crystal  space group  method  intraband plasma frequency [eV]  √⟨v_F²⟩ [×10⁵ m/s]  ρ·λ [×10⁻¹⁶ Ω m²]  smallest intraband plasma frequency [eV]  largest intraband plasma frequency [eV]  resistivity × MFP along the best axis [×10⁻¹⁶ Ω m²]
CaIrPt intermetallic  Imma, #74  DFT-r2SCAN  4.22  5.04  15.5  3.80  4.84  12.0